DFT results

- monoclinic Ca4ScGa2AlO10 [P2_1/c]: DFT-PBEsol cell volume (36 atoms) 440.6 Å³
- tetragonal Rb2MgSnTe4 [I-42m]: hybrid DFT (HSE06) cell volume 597.2 Å³, number of formula units Z 2
- trigonal CaSnSeO6 [P312]: DFT (r2SCAN) cell volume 113.5 Å³, number of formula units Z 1
- triclinic Sr7CaNi4 [P1]: DFT (r2SCAN) cell volume 435.7 Å³, number of formula units Z 1, volume per atom 36.31 Å³
- awaruite (Ni3Fe): LAK cell volume 45.90 Å³, number of atoms in the cell 4
- rhombohedral CaLa2MnO6 [R-3]: hybrid DFT (HSE06) cell volume (hexagonal axes) 389.2 Å³, number of atoms in the cell 30
- Ti2Ag3 [Cmcm]: DFT (r2SCAN) cell volume 340.8 Å³, number of formula units Z 4, volume per atom 17.04 Å³
- monoclinic PdAgO2 [P2/m]: Hartree-Fock cell volume 109.2 Å³, number of atoms in the cell 8, volume per atom 13.65 Å³